DFT results

Task: estimate the r²SCAN with HSE06 band edges result for actinium-site gadolinium (GdAc) in TmAcWO₆ (P312) (remark: further charges may be stable).
Answer: zero phonon line (electron capture at charge +1) 3.68 eV, relaxation energy (electron capture at charge +1) 1.49 eV, mean phonon energy (electron capture at charge +1) 40 meV, lower bound on the Huang Rhys factor (electron capture at charge +1) 36.8, classical barrier to nonradiative capture (electron capture at charge +1) 0.80 eV and emission peak if radiative (electron capture at charge +1) 2.19 eV

Task: estimate the r²SCAN with HSE06 band edges result for interstitial H in Te2O5 (P21).
Answer: zero phonon line (hole capture at charge -1) 1.82 eV, relaxation energy (hole capture at charge -1) 1.09 eV, mean phonon energy (hole capture at charge -1) 54 meV, classical barrier to nonradiative capture (hole capture at charge -1) 0.12 eV, emission peak if radiative (hole capture at charge -1) 0.73 eV and emission width at 300 K (hole capture at charge -1) 0.65 eV

Q: What does r²SCAN with HSE06 band edges give for copper-site gadolinium (GdCu) in CuAu-ordered CuAlS₂ (remark: further charges may be stable)?
A: The zero phonon line (hole capture at charge 0) is 1.44 eV, the relaxation energy (hole capture at charge 0) is 0.70 eV, the mean phonon energy (hole capture at charge 0) is 30 meV, the classical barrier to nonradiative capture (hole capture at charge 0) is 0.20 eV, the emission peak if radiative (hole capture at charge 0) is 0.75 eV and the emission width at 300 K (hole capture at charge 0) is 0.47 eV.

Task: estimate the r²SCAN+rVV10 with HSE06 band edges result for a selenium self-interstitial (Seᵢ) in β-GeSe₂ (P2₁/c) (remark: further charges may be stable).
Answer: zero phonon line (electron capture at charge +2) 2.16 eV, relaxation energy (electron capture at charge +2) 0.77 eV, emission peak if radiative (electron capture at charge +2) 1.39 eV and emission width at 300 K (electron capture at charge +2) 0.47 eV

Q: What does r²SCAN with HSE06 band edges give for Ga on Ti's site in BaTiF6 (R-3m) (remark: further charges may be stable)?
A: The zero phonon line (electron capture at charge 0) is 4.10 eV, the relaxation energy (electron capture at charge 0) is 2.47 eV, the mean phonon energy (electron capture at charge 0) is 50 meV, the lower bound on the Huang Rhys factor (electron capture at charge 0) is 49.1, the classical barrier to nonradiative capture (electron capture at charge 0) is 0.27 eV and the emission peak if radiative (electron capture at charge 0) is 1.63 eV.

Q: What does r²SCAN+rVV10 with HSE06 band edges give for sulfur-site nitrogen (NS) in beta-GeS₂ (P2₁/c) (on the 4e position, fractional coordinates 0.07, 0.17, 0.6)?
A: The zero phonon line (electron capture at charge 0) is 2.11 eV, the relaxation energy (electron capture at charge 0) is 0.55 eV, the mean phonon energy (electron capture at charge 0) is 43 meV, the lower bound on the Huang Rhys factor (electron capture at charge 0) is 12.7, the classical barrier to nonradiative capture (electron capture at charge 0) is 1.12 eV and the emission peak if radiative (electron capture at charge 0) is 1.56 eV.

Task: estimate the r²SCAN+rVV10 with HSE06 band edges result for antimony-site tellurium (TeSb) in BiSb₃Se₆ (P2₁/m) (on the 2e position, fractional coordinates 0.35, 0.25, 0.93).
Answer: zero phonon line (hole capture at charge -1) 0.46 eV, relaxation energy (hole capture at charge -1) 0.29 eV, mean phonon energy (hole capture at charge -1) 10 meV, lower bound on the Huang Rhys factor (hole capture at charge -1) 28.4 and classical barrier to nonradiative capture (hole capture at charge -1) 0.03 eV

Q: What does r²SCAN with HSE06 band edges give for aluminum-site beryllium (BeAl) in calcium ferrite-type MgAl₂O₄ (4c (0.09, 0.25, 0.9)) (remark: further charges may be stable)?
A: The zero phonon line (electron capture at charge 0) is 5.28 eV, the relaxation energy (electron capture at charge 0) is 1.77 eV, the mean phonon energy (electron capture at charge 0) is 72 meV, the lower bound on the Huang Rhys factor (electron capture at charge 0) is 24.5, the classical barrier to nonradiative capture (electron capture at charge 0) is 1.74 eV and the emission peak if radiative (electron capture at charge 0) is 3.51 eV.